Simulation summary

Q: What does r2SCAN+rVV10 and r2SCAN give for Cs3BiSe3 in No. 198 (remark: signs depend on the cell's orientation)?
A: The piezoelectric charge constant (d14) is 1.7 pC/N.

Q: What does r2SCAN meta-GGA give for AgScP2O7 in No. 5 (remark: signs depend on the cell's orientation)?
A: The piezoelectric charge constant (d14) is -8.7 pC/N, the piezoelectric charge constant (d16) is 22.5 pC/N, the piezoelectric charge constant (d21) is 1.0 pC/N, the piezoelectric charge constant (d22) is -1.1 pC/N, the piezoelectric charge constant (d23) is 0.4 pC/N and the piezoelectric charge constant (d25) is 1.6 pC/N.

Q: What does r2SCAN+rVV10 and r2SCAN give for HgZnSeS in No. 160 (remark: signs depend on the cell's orientation)?
A: The piezoelectric charge constant (d15) is 10.7 pC/N, the piezoelectric charge constant (d22) is 6.5 pC/N, the piezoelectric charge constant (d31) is 3.4 pC/N and the piezoelectric charge constant (d33) is -6.8 pC/N.

Q: What does r2SCAN meta-GGA give for LiAlSi in F-43m (remark: signs depend on the cell's orientation)?
A: The piezoelectric charge constant (d14) is 7.3 pC/N.

Q: What does r2SCAN+rVV10 and r2SCAN give for CuZn2AlTe4 in No. 121 (remark: signs depend on the cell's orientation)?
A: The piezoelectric charge constant (d14) is -0.9 pC/N and the piezoelectric charge constant (d36) is -1.0 pC/N.

Q: What does r2SCAN+rVV10 and r2SCAN give for WMoSe3S in No. 187 (remark: signs depend on the cell's orientation)?
A: The piezoelectric charge constant (d22) is 0.5 pC/N.

Q: What does r2SCAN meta-GGA give for Na3P3O6N3H3·H2O in C2 (remark: signs depend on the cell's orientation)?
A: The piezoelectric charge constant (d14) is -2.5 pC/N, the piezoelectric charge constant (d16) is 3.3 pC/N, the piezoelectric charge constant (d21) is -0.8 pC/N, the piezoelectric charge constant (d22) is 0.7 pC/N, the piezoelectric charge constant (d23) is 0.5 pC/N and the piezoelectric charge constant (d25) is -0.5 pC/N.

Q: What does r2SCAN meta-GGA give for Pb3Zr2TiO9 in No. 8 (remark: signs depend on the cell's orientation)?
A: The piezoelectric charge constant (d11) is 33.1 pC/N, the piezoelectric charge constant (d12) is 7.8 pC/N, the piezoelectric charge constant (d13) is -24.8 pC/N, the piezoelectric charge constant (d15) is 13.7 pC/N, the piezoelectric charge constant (d24) is -57.8 pC/N and the piezoelectric charge constant (d26) is 213 pC/N.

Q: What does r2SCAN meta-GGA give for melilite-type La2Be2GeO7 (remark: signs depend on the cell's orientation)?
A: The piezoelectric charge constant (d14) is 2.2 pC/N and the piezoelectric charge constant (d36) is 2.5 pC/N.

Task: estimate the r2SCAN+rVV10 and r2SCAN result for SrBi2Ta2O9 in No. 36 (remark: signs depend on the cell's orientation).
Answer: piezoelectric charge constant (d15) -46.9 pC/N, piezoelectric charge constant (d24) -2.0 pC/N, piezoelectric charge constant (d31) -0.9 pC/N, piezoelectric charge constant (d32) 0.3 pC/N and piezoelectric charge constant (d33) -4.0 pC/N

Q: What does r2SCAN+rVV10 and r2SCAN give for BaSrAuP in No. 216 (remark: signs depend on the cell's orientation)?
A: The piezoelectric charge constant (d14) is -9.3 pC/N.